| compound | symmetry | system | functional | highest power factor over relaxation time (300 K) [×10¹⁰ W/(m K² s)] | highest power factor over relaxation time (600 K) [×10¹⁰ W/(m K² s)] | highest power factor over relaxation time (900 K) [×10¹⁰ W/(m K² s)] |
|---|---|---|---|---|---|---|
| rhombohedral InSbTe$_2$ | R3m, #160 | n-type conduction | HSE06 with spin–orbit coupling | 20 | 69 | 130 |
| PtSiS | Pca21 | holes | r2SCAN with spin–orbit coupling | 23 | 56 | 84 |